Calculated properties

Compound  Space group  Theory  Result
Ta$_6$Pd$_7$  No. 166  EAM (force field)  unit cell volume (hexagonal axes) 663.0 Å³; number of formula units Z 3
Ta$_{11}$Nb  No. 65  SevenNet-l3i5 (machine-learned potential)  unit cell volume 439.8 Å³; number of atoms in the cell 24
Hg$_4$SeSPo$_2$  No. 82  LAK  unit cell volume 566.1 Å³; number of formula units Z 2; volume per atom 35.38 Å³
ordered Sn$_{0.5}$Si$_{0.5}$O$_2$  No. 3  rigid-ion Morse (force field)  unit cell volume (18 atoms) 288.7 Å³